r2SCAN+U run on MgFeSnO4 (P4122) finished: formation energy = -2.14 eV atom⁻¹
r2SCAN+rVV10 run on CuTiTeO₅ (P2₁/c) finished: formation energy = -1.84 eV atom⁻¹
r2SCAN+D4+SOC run on C2H12In2N2 (P21/c) finished: formation energy = -0.02 eV atom⁻¹
r2SCAN+rVV10 run on C₁₀H₁₂N₆O₄S₂ (P1̄) finished: formation energy = -0.26 eV atom⁻¹